Task: estimate the HSE06 result for C9H6Cl4N4O2 (No. 2).
Answer: calculated band gap 1.81 eV

Q: What does HSE12s give for a film with its surfaces parallel to the (001) planes of PtPd8Sn2 (around 12 Å in thickness, indices relative to the ordered structure's axes)?
A: The calculated band gap is 0.00 eV.

Q: What does PBEsol0 give for Cu2CdGeTe4 (No. 42)?
A: The calculated band gap is 1.20 eV.

Q: What does BEEF-vdW give for AgCu5 (No. 123) (external pressure of 5 GPa)?
A: The calculated band gap is 0.00 eV.

Q: What does PBEsol give for WMoPd4 (No. 123)?
A: The calculated band gap is 0.00 eV.

Q: What does HSE06 give for Cu2OF2 (No. 72)?
A: The calculated band gap is 2.39 eV.

Task: estimate the r²SCAN+rVV10 result for TlNpSnSe3 (No. 11).
Answer: calculated band gap 0.46 eV

Q: What does GW (G0W0@r²SCAN) give for MgSc2SiS6 (No. 148)?
A: The calculated band gap is 2.83 eV.

Q: What does HSE06 give for a statistically disordered mixed crystal of ZnAlGaO4 (No. 227)?
A: The calculated band gap is 5.18 eV.

Task: estimate the HSE06 result for TaNbS4 (Pmma).
Answer: calculated band gap 0.51 eV

Task: estimate the HSE06 result for Ca2TaO4 (I4/mmm) (at 2 GPa).
Answer: calculated band gap 0.00 eV

Q: What does HSE06 give for elpasolite Rb2NaFeF6?
A: The calculated band gap is 5.30 eV.

Task: estimate the HSE06 result for Ba3AlN3 (P-1).
Answer: calculated band gap 1.33 eV

Task: estimate the HSE06 result for Al2BP3 (No. 44) (under biaxial strain of +2.25% in the (001) plane).
Answer: calculated band gap 1.56 eV

Task: estimate the r²SCAN+rVV10 result for Cu2TaO4 (No. 62).
Answer: calculated band gap 0.26 eV

Task: estimate the HSE06 result for AgCrTiS4 (No. 10).
Answer: calculated band gap 1.00 eV

Task: estimate the HSE06 result for a film with its surfaces parallel to the (100) planes of Rh3Sn4 (thickness ≈ 12 Å, Cu substituted for the outermost Rh).
Answer: calculated band gap 0.00 eV

Task: estimate the DD-RSH-CAM result for Li2TiN2 (No. 164) (using the Li2HfN2 cell parameters).
Answer: calculated band gap 2.17 eV

Task: estimate the PBEsol result for IrSn (No. 166).
Answer: calculated band gap 0.00 eV

Q: What does PBEsol give for MgTa2Pt4Zn (R-3m)?
A: The calculated band gap is 0.00 eV.

Q: What does HSE06 give for TlZnPuS3 (Cmcm)?
A: The calculated band gap is 2.21 eV.

Q: What does G0W0 with spin-orbit coupling give for SrCa(O2)2 (C2/m)?
A: The calculated band gap is 6.26 eV.

Task: estimate the HSE06 result for HfNiBi (No. 216) (+3% biaxial strain in (110), no Poisson relaxation).
Answer: calculated band gap 0.00 eV

Task: estimate the HSE06 result for CsAsTeO6 (No. 149).
Answer: calculated band gap 4.79 eV

Q: What does HSE06 give for Cu2ZnSi2 (No. 12) (under biaxial strain of -2% in the (001) plane)?
A: The calculated band gap is 0.00 eV.

Task: estimate the HISS result for KLi2SbS4 (No. 121) (strained +3% in shear between [110] and [001]).
Answer: calculated band gap 3.77 eV

Q: What does r²SCAN+U+rVV10 give for NiOCl (No. 59)?
A: The calculated band gap is 0.00 eV.

Q: What does PBEsol give for HfZnGa2 (No. 123)?
A: The calculated band gap is 0.00 eV.

Q: What does r2SCAN give for La2Ag2In3 (No. 63)?
A: The calculated band gap is 0.00 eV.

Task: estimate the vdW-DF-cx result for CrMnF6 (R-3).
Answer: calculated band gap 0.00 eV

Task: estimate the HSE06 result for Rb4HI2Cl (No. 65).
Answer: calculated band gap 4.02 eV

Task: estimate the r²SCAN+rVV10 result for the Cs3AgF4(100) surface (No. 71) (film thickness 10.1 Å).
Answer: calculated band gap 1.71 eV